First-principles data

Within r2SCAN, Sr3Au11 (Immm) is found to have a mean Bader charge (Sr) of 1.49 e and a mean Bader charge (Au) of -0.41 e.
Within r2SCAN, LaPd2Cu (R-3m) is found to have a mean Bader charge (La) of 1.58 e, a mean Bader charge (Pd) of -0.75 e and a mean Bader charge (Cu) of -0.07 e.
Within r²SCAN+rVV10, CsAuCl2 (R-3m) is found to have a mean Bader charge (Cs) of 0.89 e, a mean Bader charge (Au) of 0.26 e and a mean Bader charge (Cl) of -0.57 e.
hcp rhodium metal (P63/mmc) was studied in r2SCAN, where its mean Bader charge (Rh) equals 0.00 e.
VAl (Cmmm) was studied in r2SCAN, where its mean Bader charge (V) equals 0.24 e and its mean Bader charge (Al) equals -0.24 e.
Within r2SCAN, TaPd3Pt4 (I4/mmm) is found to have a mean Bader charge (Ta) of 1.87 e, a mean Bader charge (Pd) of -0.03 e and a mean Bader charge (Pt) of -0.44 e.
Within r2SCAN, BaPd (Pnma) is found to have a mean Bader charge (Ba) of 1.15 e and a mean Bader charge (Pd) of -1.15 e.
Bi(SeO3)Cl (Pnma) was studied in r2SCAN, where its mean Bader charge (Bi) equals 2.03 e, its mean Bader charge (Se) equals 2.10 e, its mean Bader charge (Cl) equals -0.70 e and its mean Bader charge (O) equals -1.14 e.
Within r2SCAN, Ag(BF4)F (C2/c) is found to have a mean Bader charge (Ag) of 1.36 e, a mean Bader charge (B) of 2.52 e and a mean Bader charge (F) of -0.78 e.
Within r²SCAN+rVV10, PtVSe5 (Cmcm) is found to have a mean Bader charge (Pt) of 0.09 e, a mean Bader charge (V) of 1.43 e and a mean Bader charge (Se) of -0.30 e.
Within r2SCAN, Sr4Rh9Ga5 (R-3m) is found to have a mean Bader charge (Sr) of 1.33 e, a mean Bader charge (Rh) of -0.77 e and a mean Bader charge (Ga) of 0.33 e.
Within r2SCAN, La3NiPt8 (Cm) is found to have a mean Bader charge (La) of 1.61 e, a mean Bader charge (Ni) of 0.16 e and a mean Bader charge (Pt) of -0.62 e.
Within r2SCAN, Au7InAl2 (I4/mmm) is found to have a mean Bader charge (Au) of -0.72 e, a mean Bader charge (In) of 0.90 e and a mean Bader charge (Al) of 2.08 e.
Ba2Ir2Ga5 (P4/mmm) was studied in r2SCAN, where its mean Bader charge (Ba) equals 1.22 e, its mean Bader charge (Ir) equals -1.50 e and its mean Bader charge (Ga) equals 0.11 e.
AcCuMgSe3 (P21/m) was studied in r2SCAN, where its mean Bader charge (Cu) equals 0.28 e, its mean Bader charge (Mg) equals 1.69 e, its mean Bader charge (Ac) equals 1.99 e and its mean Bader charge (Se) equals -1.32 e.
SrWON2 (P1) was studied in r2SCAN, where its mean Bader charge (Sr) equals 1.59 e, its mean Bader charge (W) equals 2.68 e, its mean Bader charge (O) equals -1.32 e and its mean Bader charge (N) equals -1.47 e.
KLi2AsO4 (I-42m) was studied in r2SCAN, where its mean Bader charge (K) equals 0.83 e, its mean Bader charge (Li) equals 0.91 e, its mean Bader charge (As) equals 2.78 e and its mean Bader charge (O) equals -1.36 e.
CaNi6P4 (P-6m2) was studied in r2SCAN, where its mean Bader charge (Ca) equals 1.32 e, its mean Bader charge (Ni) equals 0.16 e and its mean Bader charge (P) equals -0.57 e.
Within r2SCAN, Li2AgF6 (P42/mnm) is found to have a mean Bader charge (Li) of 0.92 e, a mean Bader charge (Ag) of 1.81 e and a mean Bader charge (F) of -0.61 e.
Within r²SCAN+rVV10, Cs2PaCl7 (C2/c) is found to have a mean Bader charge (Cs) of 0.88 e, a mean Bader charge (Pa) of 2.69 e and a mean Bader charge (Cl) of -0.64 e.
Within r2SCAN, Sc6InSi2 (Immm) is found to have a mean Bader charge (Sc) of 1.12 e, a mean Bader charge (In) of -2.37 e and a mean Bader charge (Si) of -2.16 e.
Within r²SCAN+rVV10, CdI2-type magnesium dichloride is found to have a mean Bader charge (Mg) of 1.74 e and a mean Bader charge (Cl) of -0.87 e.
Ag3GeF8 (C222) was studied in r2SCAN, where its mean Bader charge (Ag) equals 0.98 e, its mean Bader charge (Ge) equals 2.78 e and its mean Bader charge (F) equals -0.72 e.
Within r²SCAN+rVV10, CsTl2AgCl4 (Cmcm) is found to have a mean Bader charge (Cs) of 0.87 e, a mean Bader charge (Tl) of 0.73 e, a mean Bader charge (Ag) of 0.54 e and a mean Bader charge (Cl) of -0.72 e.
Within r²SCAN+rVV10, HgInAlTe4 (I-4) is found to have a mean Bader charge (Hg) of 0.16 e, a mean Bader charge (In) of 0.81 e, a mean Bader charge (Al) of 1.98 e and a mean Bader charge (Te) of -0.74 e.
Within r2SCAN, Sc3Co2 (C2/m) is found to have a mean Bader charge (Sc) of 1.28 e and a mean Bader charge (Co) of -1.93 e.
Within r2SCAN, BaLaAlO4 (P212121) is found to have a mean Bader charge (Ba) of 1.55 e, a mean Bader charge (La) of 2.17 e, a mean Bader charge (Al) of 2.53 e and a mean Bader charge (O) of -1.56 e.
Within r2SCAN, Ba2Ag3P4 (Ibam) is found to have a mean Bader charge (Ba) of 1.37 e, a mean Bader charge (Ag) of 0.06 e and a mean Bader charge (P) of -0.73 e.
Na2NiIO6 (C2/m) was studied in r2SCAN, where its mean Bader charge (Na) equals 0.89 e, its mean Bader charge (Ni) equals 1.55 e, its mean Bader charge (I) equals 3.68 e and its mean Bader charge (O) equals -1.17 e.
NaGaTa(PO4)3 (R3c) was studied in r2SCAN, where its mean Bader charge (Na) equals 0.91 e, its mean Bader charge (Ga) equals 2.19 e, its mean Bader charge (Ta) equals 3.16 e, its mean Bader charge (P) equals 3.91 e and its mean Bader charge (O) equals -1.50 e.
Ca6SiBi2 (P-62m) was studied in r²SCAN+rVV10, where its mean Bader charge (Ca) equals 1.25 e, its mean Bader charge (Si) equals -2.91 e and its mean Bader charge (Bi) equals -2.31 e.
Sc2Mg3Pd4 (P-3m1) was studied in r2SCAN, where its mean Bader charge (Sc) equals 1.58 e, its mean Bader charge (Mg) equals 1.50 e and its mean Bader charge (Pd) equals -1.91 e.